DFT results

WPt2Ni (I4/mmm); EAM (force field); lowest optical phonon at the zone centre (negative if imaginary): 99.79 cm⁻¹
C9H9BrN2O4 (P-1); r2SCAN+rVV10; electron effective mass: 9.50 m_e
O2Sb2Sc3 (C2/m); r²SCAN; mean interband ε2 from 800 to 2500 nm: 4.9
C10H8ClNO (P-1); r2SCAN+rVV10 shifted to the HSE06 gap; refractive index at long wavelengths: 1.90; electronic permittivity: 3.61; refractive index at 589 nm: 1.98; birefringence at long wavelengths: 0.608; birefringence at 589 nm: 0.717; Abbe number: 15